Simulation summary

Zn2SSe [R-3m] by PET-MAD-S 1.6 (machine-learned potential) → cell volume V (hexagonal axes) 418.5 Å³, number of formula units Z 6, volume per atom 17.44 Å³
silver tetraiodocadmate [P-42m] by LDA → conventional cell volume (7 atoms) 239.1 Å³, volume per atom 34.15 Å³
Ni2Mn3O8 [C2/m] by PBEsol → unit cell volume (Z = 2) 245.4 Å³, volume per atom 9.440 Å³
TbAlB4 [P6/mmm] by r2SCAN → volume of the conventional unit cell 60.84 Å³, number of atoms in the cell 6
spinel zinc chromite by r2SCAN → conventional cell volume 575.1 Å³, number of formula units Z 8
In2NP [P3m1] by PET-MAD-S 1.6+D3(BJ) (machine-learned potential) → cell volume V 159.9 Å³, number of atoms in the cell 8, volume per atom 19.99 Å³
high-temperature clinoenstatite (magnesium metasilicate) [C2/c] by rigid-ion Morse (force field) → unit cell volume 441.6 Å³, number of formula units Z 8
WPt4Pd [Pmmm] by MACE-MPA-0 (machine-learned potential) → cell volume V 93.07 Å³, number of atoms in the cell 6
CdGeSeTe [P3m1] by r2SCAN+D3(BJ) → volume of the conventional unit cell 236.7 Å³, number of formula units Z 2
Al6SiTe3O20 [Cmmm] by r2SCAN → unit-cell volume 565.8 Å³, number of atoms in the cell 60
Hf4CB3 [Pm-3m] by MS0 → cell volume 107.4 Å³, number of atoms in the cell 8
CsHoS2 [P63/mmc] by r2SCAN+rVV10 → volume of the unit cell 225.5 Å³, number of atoms in the cell 8
HfSn3S5Se3 [Pm] by r2SCAN+rVV10+SOC → cell volume V (Z = 1) 292.0 Å³
CsCl-type MnHg [Pm-3m] by MACE-MPA-0 (machine-learned potential) → unit cell volume (Z = 1) 36.57 Å³
Al2GaAs3 [P1] by PET-OMat-S (machine-learned potential) → cell volume (12 atoms) 283.6 Å³
Ca2CrAs2O9 [P2_1/m] by PBE+U → unit cell volume (Z = 2) 372.4 Å³
TaWN2 [P-6m2] by r2SCAN → cell volume V (4 atoms) 42.10 Å³
ordered AlAs0.5P0.5 [R-3m] by PBE+D3(BJ) → unit cell volume (hexagonal axes, 12 atoms) 202.0 Å³
MnTi3O8 [P2] by r2SCAN+U → unit cell volume (Z = 1) 119.8 Å³, volume per atom 9.980 Å³
amminetrihydridoboron [Pmn2_1] by PBE → volume of the unit cell (16 atoms) 146.1 Å³
Cu3In4 [R-3m] by r2SCAN → conventional cell volume (hexagonal axes, Z = 3) 389.4 Å³, volume per atom 18.54 Å³
CdAsP [I2_12_12_1] by PET-OMAD-S (machine-learned potential) → volume of the unit cell 278.2 Å³, number of atoms in the cell 12
Fe2Co5Ni5 [C2/m] by EAM (force field) → unit cell volume 266.6 Å³, number of atoms in the cell 24, volume per atom 11.11 Å³
nickel by PBEsol → unit cell volume 41.50 Å³, number of atoms in the cell 4
LaNi4Mn3O12 [Im-3] by r2SCAN → volume of the unit cell (40 atoms) 386.8 Å³
Mg4Au2In5 [P2/m] by r2SCAN → unit cell volume (Z = 1) 239.1 Å³
PbGeSi3 [R3m] by r2SCAN+rVV10 → unit cell volume (hexagonal axes, 30 atoms) 716.9 Å³
AcSn2Br7 [P2_1/m] by r2SCAN+rVV10 → unit cell volume 631.0 Å³, number of formula units Z 2, volume per atom 31.55 Å³
Mg14ZnAlO16 [Pmmm] by r2SCAN → cell volume (32 atoms) 302.7 Å³
CaAuP [Amm2] by LDA → unit cell volume (6 atoms) 120.2 Å³
Ag3In2GaTe6 [C2] by HSE06 → unit cell volume (24 atoms) 792.5 Å³
Mn3Al [P6_3/mmc] by PBEsol (remark: not the ground state) → unit-cell volume 91.64 Å³, number of formula units Z 2